DFT results

Q: What does r2SCAN meta-GGA give for NiAs-type titanium monoantimonide?
A: The compressive thermal stress along a per unit temperature rise in a fixed cell at 300 K is 2.3 MPa/K, the compressive thermal stress along b per unit temperature rise in a fixed cell at 300 K is 2.3 MPa/K and the thermal pressure coefficient along the c axis at 300 K is 3.0 MPa/K.

Task: estimate the r²SCAN+U result for Mo2Y2O7 in I41/a, tetragonal.
Answer: compressive thermal stress along a per unit temperature rise in a fixed cell at 300 K 5.3 MPa/K, compressive thermal stress along b per unit temperature rise in a fixed cell at 300 K 5.3 MPa/K and thermal pressure coefficient along the c axis at 300 K 5.8 MPa/K